Calculated properties

We ran DFT-PBEsol on rhombohedral K2TeCl3Br3 (space group R3m) and found that its cell volume V (hexagonal axes) is 832.5 Å³ and its number of formula units Z is 3.